Simulation summary

NiCuSb2 [P-3m1] by GGA-PBE -> volume of the unit cell (Z = 1) 75.20 Å³
Al1 In1 Mo2 O8 [P-3m1, no. 164] by SCAN -> volume of the unit cell 190.7 Å³, number of formula units Z 1, volume per atom 15.89 Å³
Ca1 La1 Pt1 [Pnma, no. 62] by r²SCAN -> volume of the unit cell (Z = 4) 337.0 Å³
Ag5 Cl8 [C2/m, no. 12] by r²SCAN+rVV10 -> volume of the unit cell (26 atoms) 606.1 Å³
cubic CdSe [F-43m, no. 216] by LAK -> volume of the unit cell (Z = 4) 241.8 Å³
O6 Pb2 Re1 W1 [Fm-3m, no. 225] by CHGNet 0.3.0 (machine-learned potential) -> volume of the unit cell (40 atoms) 548.2 Å³
C18H14N2O2S2 [P21/c] by r²SCAN+D3(BJ) -> volume of the unit cell 739.9 Å³, number of formula units Z 2
Al1 Cd1 Sb1 Te1 [R3m, no. 160] by r²SCAN+rVV10 -> volume of the unit cell (hexagonal axes) 378.7 Å³, number of formula units Z 3
Ir1 O4 W1 [P21/c, no. 14] by GGA-PBEsol -> volume of the unit cell 133.0 Å³, number of atoms in the cell 12, volume per atom 11.09 Å³
Pb1 Pd5 [R32, no. 155] by SCAN+rVV10 -> volume of the unit cell (hexagonal axes, 18 atoms) 286.0 Å³, volume per atom 15.89 Å³
Fe1 Hf4 Zn3 [P4/mmm, no. 123] by r²SCAN -> volume of the unit cell 137.9 Å³, number of atoms in the cell 8, volume per atom 17.24 Å³
Ba1 Bi2 Pd2 [P4/mmm, no. 123] by LAK -> volume of the unit cell 151.0 Å³, number of atoms in the cell 5
In2 Ir3 Sn1 Y3 [Amm2, no. 38] by r²SCAN -> volume of the unit cell (18 atoms) 381.6 Å³
Eu3Cu3Sb4 [I-43d] by PBE+U -> volume of the unit cell 992.0 Å³, number of formula units Z 4
C1 N3 Ti4 [Pm-3m, no. 221] by GGA-PBEsol -> volume of the unit cell (Z = 1) 75.39 Å³
RbP [Pnma] by r²SCAN+rVV10 -> volume of the unit cell 475.5 Å³, number of atoms in the cell 16
double perovskite Cs2NaYBr6 by r²SCAN -> volume of the unit cell (Z = 4) 1458 Å³
C1 Mo1 N1 Ta1 [Imm2, no. 44] by r²SCAN -> volume of the unit cell 84.72 Å³, number of atoms in the cell 8
Ac1 Br6 Li2 Rb1 [R-3, no. 148] by r²SCAN+rVV10 -> volume of the unit cell (hexagonal axes, Z = 3) 1088 Å³, volume per atom 36.27 Å³
C1 Ge3 Si4 [Cm, no. 8] by GFN1-xTB (tight binding) -> volume of the unit cell 314.0 Å³, number of atoms in the cell 16, volume per atom 19.63 Å³
In1 Nb1 Ta2 [P4/mmm, no. 123] by r²SCAN -> volume of the unit cell (4 atoms) 74.16 Å³
Ga1 Pt2 Ti1 [Pmmn, no. 59] by r²SCAN -> volume of the unit cell 120.1 Å³, number of atoms in the cell 8
LiCe2N3 [Immm] by r²SCAN+rVV10 -> volume of the unit cell 159.2 Å³, number of atoms in the cell 12
Al1 N4 Sc2 Y1 [I4/mmm, no. 139] by PET-OMat-S (machine-learned potential) -> volume of the unit cell (16 atoms) 188.3 Å³
Ga1 In1 N2 [P-4m2, no. 115] by DFT-LDA -> volume of the unit cell 52.51 Å³, number of atoms in the cell 4, volume per atom 13.13 Å³
Nd2Ti2O7 [Fd-3m] by r²SCAN -> volume of the unit cell 1099 Å³, number of atoms in the cell 88
Co3 Cr2 Ta6 V1 [Immm, no. 71] by r²SCAN (remark: doubtful) -> volume of the unit cell 351.0 Å³, number of formula units Z 2, volume per atom 14.62 Å³
Al1 Ni3 [P63/mmc, no. 194] by MACE-MPA-0 (machine-learned potential) -> volume of the unit cell 90.49 Å³, number of atoms in the cell 8
rhombohedral LiNbO3 [R3c, no. 161] by PET-OMAD-S (machine-learned potential) -> volume of the unit cell (hexagonal axes) 315.5 Å³, number of formula units Z 6, volume per atom 10.52 Å³
H2 Li2 Pt1 [I4/mmm, no. 139] by r²SCAN -> volume of the unit cell (Z = 2) 99.00 Å³, volume per atom 9.900 Å³
Hg3 Se4 Zn1 [I-42m, no. 121] by r²SCAN -> volume of the unit cell (16 atoms) 442.3 Å³
Al1 As4 B1 Ga1 In1 [Pm, no. 6] by MS1 -> volume of the unit cell 174.2 Å³, number of atoms in the cell 8